NiSnSb2S6 in P2_1/c, monoclinic; r2SCAN+rVV10; density: 4.75 g/cm³; energy above competing phases: 6 meV/atom; cohesive energy: 3.66 eV/atom
WRuSi in Pnma, orthorhombic; r2SCAN; density: 12.50 g/cm³; energy above competing phases: 141 meV/atom; cohesive energy: 6.61 eV/atom; states at Fermi level: 0.31 per eV per atom
Mg5SeS4 in I4/mmm, tetragonal; r2SCAN; density: 3.00 g/cm³; energy above competing phases: 13 meV/atom; cohesive energy: 3.91 eV/atom
AgLa3Y2 in P4/mmm, tetragonal; PBEsol; density: 6.292 g/cm³; mean distance to the nearest neighbour: 3.383 Å; lattice constant a: 3.684 Å; lattice constant c: 13.65 Å; mean distance from the Ag site to its 12 nearest neighbours: 3.382 Å
Zn3SSeTe in Imm2; r2SCAN; density: 5.130 g/cm³; mean distance to the nearest neighbour: 2.446 Å; lattice constant a: 4.061 Å; lattice constant b: 4.062 Å; lattice constant c: 17.06 Å; mean distance from the Zn site to its 4 nearest neighbours: 2.482 Å
Lu(SeO3)Cl in Pnma; r2SCAN; density: 5.26 g/cm³; energy above competing phases: -60 meV/atom; cohesive energy: 4.97 eV/atom
a-Al2O3-B2O3-Li2O-SiO2 (9.5 mol% B2O3, 9.5 mol% SiO2 and 6.7 mol% Li2O, balance Al2O3); r2SCAN+rVV10 (remark: a learned potential made the glass); density: 2.919 g/cm³; Young's modulus: 131.674 GPa; mean coordination of the cations: 4.368; mean bond length: 1.781 Å; formation energy: -3.093 eV/atom
MgFeGe2O6 in C2/c; r2SCAN+U; density: 4.79 g/cm³; energy above competing phases: 9 meV/atom
alpha-PbGe4O9; r2SCAN; density: 5.93 g/cm³; vs measured: PbGe4O9 (otjisumeite): density = 5.77 g/cm³ (single crystal, calculated from X-ray cell)
AlSiCN in P3m1, trigonal; r2SCAN; density: 3.25 g/cm³; energy above competing phases: 35 meV/atom
Ag4Al in R-3m, rhombohedral; PBEsol; density: 9.268 g/cm³; mean distance to the nearest neighbour: 2.790 Å; lattice constant a: 2.887 Å; lattice constant c: 34.14 Å; mean distance from the Al site to its 12 nearest neighbours: 2.813 Å
Ti2VO4 in Fdd2; r2SCAN+U; density: 4.71 g/cm³; energy above competing phases: 49 meV/atom